Calculated properties

Compound, Symmetry, Method, Remark, Result
KCaBO3, No. 12, r²SCAN, -, hull distance 155 meV per atom; atomization energy per atom 5.56 eV per atom; theoretical density 2.62 g cm⁻³
Er2Te4SO14, No. 2, r²SCAN, 4f levels left out, hull distance 0.0 meV per atom; theoretical density 6.14 g cm⁻³; E_form (SOC) -1.921 eV per atom
AgB2AsO6, No. 15, r²SCAN+rVV10, -, hull distance 105 meV per atom; atomization energy per atom 5.31 eV per atom; theoretical density 4.28 g cm⁻³
Li2TeI6, R-3, r²SCAN+rVV10, -, hull distance 0.0 meV per atom; atomization energy per atom 2.31 eV per atom; theoretical density 4.79 g cm⁻³; E_form (SOC) -0.690 eV per atom